First-principles data

LaPd [Pnma] by r²SCAN => formation energy from the elements -0.84 eV atom⁻¹ [lab value: LaPd (Cmcm): formation enthalpy = -150 kJ/mol (298 K, high temperature calorimetry)]